Crystal; Space group; Method; Remark; ΔEf [eV atom⁻¹]; experimental value
ZrNbV2N4; Pmm2, orthorhombic; LDA; doubtful: it includes the strain energy of another functional's geometry; -1.57; -
TiCo2H6; Immm; r²SCAN; -; -0.05; -
CsKSiOS2; P-1; r²SCAN+rVV10; -; -1.80; -
Li8Cd2As2Se3; R-3m, rhombohedral; r²SCAN+rVV10; -; -1.06; -
MnNi4Zn; P-1, triclinic; r²SCAN; -; -0.12; -
Sr2CuNiO3Se; P4/nmm; vdW-DF-C09; doubtful: it includes the strain energy of another functional's geometry; -1.86; -
ordered Rb0.5K0.5InBr2; P2/m, monoclinic; r²SCAN+rVV10; -; -1.31; -
Sr3AsP2; P-62m, hexagonal; r²SCAN+rVV10; -; -1.26; -
CaAg2SiSTe3; Cm, monoclinic; r²SCAN+D3(BJ)-ATM; -; -0.61; -
CaScMg6; P-6m2, hexagonal; r²SCAN; -; -0.02; -
Au3AlSn2; Pm, monoclinic; r²SCAN; -; -0.14; -
V3W4Mo4; C2/m, monoclinic; r²SCAN; -; -0.09; -
PdBiSb; P213, cubic; r²SCAN; -; -0.26; -
Y4Pt; I-42d, tetragonal; r²SCAN; -; -0.52; -
V3OF11; P21, monoclinic; r²SCAN+U+rVV10; -; -2.88; -
Pt2P8IF23; Cm, monoclinic; HSE06+D3; -; -2.29; -
CuAgGaAlO4; I-4, tetragonal; SevenNet-0 (machine-learned potential); -; -1.53; -
ferberite (ferrous tungstate); P2/c, monoclinic; r²SCAN+rVV10; -; -2.08; formation enthalpy = -1155 kJ/mol (298 K)
MgYAu2Zn2; P-3m1; r²SCAN; -; -0.62; -
CrW3C2N2; P3m1, trigonal; OFR2; doubtful: it includes the strain energy of another functional's geometry; -0.29; -
Ir2CuZn4; Cmmm, orthorhombic; r²SCAN+SOC; -; -0.26; -
VPd8Zn2; C2/m; r²SCAN; -; -0.33; -
CsCaTaS4; P21/m, monoclinic; r²SCAN+rVV10; -; -1.65; -
Y4PTeS2; P2/m; r²SCAN; -; -1.99; -